DFT results

Calculations on Cs2Mn2Cl7 (cesium manganese chloride) (Cmmm) with r2SCAN+U+rVV10 yield a net magnetic moment μ of 0.00 Bohr magnetons per atom.
With r2SCAN, we obtain for intermetallic LaFeGaAl2 (P4/mmm) a net magnetic moment μ of 0.00 Bohr magnetons per atom.
Calculations on PbCoF4 (lead cobalt fluoride) (C2/m) with LAK yield a net magnetic moment μ of 0.50 Bohr magnetons per atom.
With r2SCAN+rVV10, we obtain for Cu3AlP2 (R3m) a net magnetic moment μ of 0.00 Bohr magnetons per atom.
With r2SCAN, we obtain for C2Fe4GeLu2Si (Pmma) a net magnetic moment μ of 0.00 Bohr magnetons per atom.
Calculations on BFe3O5 ludwigite (Pnma) with r2SCAN+U yield a net magnetic moment μ of 0.00 Bohr magnetons per atom.
With r2SCAN, we obtain for intermetallic FeGa4 (Im-3m) a net magnetic moment μ of 0.37 Bohr magnetons per atom.
With r2SCAN, we obtain for La7Ga16MoO36 (lanthanum gallium molybdenum oxide) (Cm) (remark: the magnetic order is undecided) a net magnetic moment μ of 0.05 Bohr magnetons per atom.
Calculations on La2Co (R-3m) with r2SCAN yield a net magnetic moment μ of 0.00 Bohr magnetons per atom.
Calculations on Y4TiSb5 (yttrium titanium antimonide) (R-3m) with r2SCAN+rVV10 (remark: the magnetic order is undecided) yield a net magnetic moment μ of 0.00 Bohr magnetons per atom.
Calculations on Zn2CrWO6 (zinc chromium tungsten oxide) (P2_1/c) with r2SCAN+U yield a net magnetic moment μ of 0.40 Bohr magnetons per atom.
With r2SCAN, we obtain for LuYO3 (lutetium yttrium oxide) (P6_3cm) a net magnetic moment μ of 0.00 Bohr magnetons per atom.
With r2SCAN0, we obtain for CeRu4Sb12 (Im-3) a net magnetic moment μ of 0.03 Bohr magnetons per atom.
With r2SCANh, we obtain for Nb2O24P6SnZr (R3) a net magnetic moment μ of 0.00 Bohr magnetons per atom.
Calculations on intermetallic Sc3Co2In (P4/mmm) with r2SCAN yield a net magnetic moment μ of 0.22 Bohr magnetons per atom.
Calculations on Ca2CoSi2 (calcium cobalt silicide) (C2/m) with r2SCAN yield a net magnetic moment μ of 0.00 Bohr magnetons per atom.
Calculations on intermetallic Ti3VCo4 (P4/mmm) with r2SCAN yield a net magnetic moment μ of 0.58 Bohr magnetons per atom.
With PBEsol+SOC, we obtain for GdScO3 (Pnma) a net magnetic moment μ of 1.39 Bohr magnetons per atom.
With r2SCAN+rVV10, we obtain for La2Pa2Se7 (lanthanum protactinium selenide) (Imm2) a net magnetic moment μ of 0.18 Bohr magnetons per atom.
With TASK, we obtain for BaScTi2O6 (barium scandium titanium oxide) (P4/mmm) a net magnetic moment μ of 0.08 Bohr magnetons per atom.
Calculations on intermetallic Th2Rh6Be (Fm-3m) with r2SCAN yield a net magnetic moment μ of 0.00 Bohr magnetons per atom.
Calculations on intermetallic Sr2Pt2Ag (Immm) with r2SCAN yield a net magnetic moment μ of 0.00 Bohr magnetons per atom.
With HSE06, we obtain for KCrTe2 (potassium chromium telluride) (R-3m) a net magnetic moment μ of 0.75 Bohr magnetons per atom.
Calculations on SrFe2Ge2 (strontium iron germanide) (C2/m) with r2SCAN yield a net magnetic moment μ of 0.00 Bohr magnetons per atom.